Computed values

r2SCAN run on Ti3Co4 [I4/mmm] finished: elastic constant C13 = 106.3 GPa, elastic constant C33 = 247.1 GPa, elastic constant C44 = 99.15 GPa, largest spin moment on one atom = 1.715 μB, Poisson's ratio (Hill average) = 0.263, longitudinal speed of sound in a polycrystal = 6.331 km/s
PBEsol run on BaMgAg2 [R-3m] finished: elastic constant C13 = 18.71 GPa, elastic constant C33 = 48.71 GPa, elastic constant C44 = 13.41 GPa, Drude plasma energy (mean over directions) = 4.863 eV, Drude plasma energy (in the basal plane) = 5.450 eV, Drude plasma energy (along c) = 3.398 eV
PBEsol run on BaMg3Se4 [P63/mmc] finished: elastic constant C13 = 33.98 GPa, elastic constant C33 = 110.8 GPa, elastic constant C44 = 35.46 GPa, Poisson's ratio (Hill average) = 0.257, longitudinal speed of sound in a polycrystal = 4.594 km/s, transverse speed of sound in a polycrystal = 2.627 km/s
PBEsol run on platinum silicide (PtSi) [P6_3/mmc], constrained to the PtGe lattice finished: elastic constant C13 = 70.06 GPa, elastic constant C33 = 350.1 GPa, elastic constant C44 = 46.72 GPa, Poisson's ratio (Hill average) = 0.329, longitudinal speed of sound in a polycrystal = 4.305 km/s, transverse speed of sound in a polycrystal = 2.174 km/s
PBEsol run on Ti2Pt [I4/mmm] finished: elastic constant C13 = 136.8 GPa, elastic constant C33 = 237.2 GPa, elastic constant C44 = 104.7 GPa, Poisson's ratio (Hill average) = 0.304, longitudinal speed of sound in a polycrystal = 5.221 km/s, transverse speed of sound in a polycrystal = 2.772 km/s
HSE06 run on Ga4Al2As5Sb [P3m1] finished: elastic constant C13 = 29.40 GPa, elastic constant C33 = 154.9 GPa, elastic constant C44 = 34.74 GPa, Poisson's ratio (Hill average) = 0.242, Vickers hardness (empirical estimate) = 6.429 GPa, longitudinal speed of sound in a polycrystal = 5.114 km/s
PBEsol run on Mn2Co3Si [P6_3/mmc] finished: elastic constant C13 = 106.0 GPa, elastic constant C33 = 289.2 GPa, elastic constant C44 = 70.56 GPa, largest spin moment on one atom = 3.179 μB, Poisson's ratio (Hill average) = 0.311, longitudinal speed of sound in a polycrystal = 5.968 km/s
PBEsol run on Lu2N [R-3m] finished: elastic constant C13 = 39.80 GPa, elastic constant C33 = 184.2 GPa, elastic constant C44 = 31.66 GPa, Drude plasma energy (mean over directions) = 3.935 eV, Drude plasma energy (in the basal plane) = 4.483 eV, Drude plasma energy (along c) = 2.502 eV